DFT results

According to r2SCAN with HSE06's opening, amorphous SiO2/largely crystalline HfO2 with a mixed oxide layer of 75% Ti and 25% In (remark: a learned potential made the glass) has a calculated slab band-gap energy of 4.283 eV.